When NNa2O2P [Cmc21, orthorhombic] is calculated with DFT (r2SCAN), the phosphorus 3p occupation number per atom is 1.3, the barycentre of the filled part of the P 3p band referenced to the valence band edge E_v is -5.78 eV, the oxygen 2p occupation number per atom is 5.2, the barycentre of the filled part of the O 2p band referenced to the valence band edge E_v is -3.14 eV, the nitrogen 2p occupation number per atom is 4.6 and the barycentre of the filled part of the N 2p band referenced to the valence band edge E_v is -2.68 eV.
We ran r²SCAN+rVV10 on Br5CdKZn [C2/c, monoclinic] and found that its bromine 4p occupation number per atom is 5.7 and its barycentre of the filled part of the Br 4p band referenced to the valence band edge E_v is -1.25 eV.
We ran DFT (r2SCAN) on Fe2Ni2Pd3 [C2/m, monoclinic] and found that its iron 3d occupation number per atom is 6.5, its occupied Fe 3d band center relative to the Fermi level is -3.72 eV, its nickel 3d occupation number per atom is 8.8, its occupied Ni 3d band center relative to the Fermi level is -2.06 eV, its palladium 4d occupation number per atom is 9.3 and its occupied Pd 4d band center relative to the Fermi level is -3.53 eV.
When In4NiRhSc2 [Amm2, orthorhombic] is calculated with DFT (r2SCAN), the scandium 3d occupation number per atom is 1.7, the occupied Sc 3d band center relative to the Fermi level is -1.80 eV, the nickel 3d occupation number per atom is 8.9, the occupied Ni 3d band center relative to the Fermi level is -1.76 eV, the rhodium 4d occupation number per atom is 8.5 and the occupied Rh 4d band center relative to the Fermi level is -2.41 eV.
We ran DFT (r2SCAN) on FNb2O7Ta [Cmmm, orthorhombic] and found that its fluorine 2p occupation number per atom is 5.6 and its barycentre of the filled part of the F 2p band referenced to the valence band edge E_v is -4.06 eV.
When Ag2Ta2O3F6 [P212121] is calculated with DFT (r2SCAN), the fluorine 2p occupation number per atom is 5.6 and the barycentre of the filled part of the F 2p band referenced to the valence band edge E_v is -3.94 eV.
We ran r²SCAN+rVV10 on La4AuAsS2 [P2/m] and found that its lanthanum 5d occupation number per atom is 2.1, its occupied La 5d band center relative to the Fermi level is -2.69 eV, its lanthanum 4f occupation number per atom is 0.2, its occupied La 4f band center relative to the Fermi level is -2.66 eV, its gold 5d occupation number per atom is 9.5 and its occupied Au 5d band center relative to the Fermi level is -5.21 eV.
We ran DFT (r2SCAN) on Bi2Li3Se6Tm [C2/m, monoclinic] and found that its thulium 5d occupation number per atom is 1.8, its bismuth 6s occupation number per atom is 2.0, its barycentre of the filled part of the Bi 6s band referenced to the valence band edge E_v is -10.10 eV, its bismuth 6p occupation number per atom is 2.2, its selenium 4p occupation number per atom is 4.8 and its barycentre of the filled part of the Se 4p band referenced to the valence band edge E_v is -2.15 eV.